Computed values

Compound, Space group, System, Functional, Remark, Result
BaAg₂O₂, I4₁/amd, electron trapped by its own lattice distortion, DFT-r2SCAN, no self-trapped carrier was found, polaron self-trapping energy 0.00 eV
Y₂Sc₂AlN₅, R3m, -, PET-OMat-S (machine-learned potential), without LO-TO splitting, highest-frequency Γ mode without LO–TO splitting 628 cm⁻¹
Ag₂MgSiSe₄, I-42m, -, r2SCAN and r2SCAN+rVV10, -, ordinary index of refraction n_o (E ⊥ c) 2.454; index of refraction for c-polarized light 2.595
caesium hexafluorogermanate (Cs₂GeF₆), Fm-3m, free holes, HSE06 + SOC, "The holes are so heavy that they may hop rather than move in bands, which the calculation assumes", absolute Seebeck coefficient S(T = 300 K) at doping level N = 1e+18 cm⁻³ 866 μV K⁻¹; absolute Seebeck coefficient S(T = 300 K) at doping level N = 1e+19 cm⁻³ 668 μV K⁻¹; absolute Seebeck coefficient S(T = 300 K) at doping level N = 1e+20 cm⁻³ 470 μV K⁻¹; absolute Seebeck coefficient S(T = 300 K) at doping level N = 1e+21 cm⁻³ 270 μV K⁻¹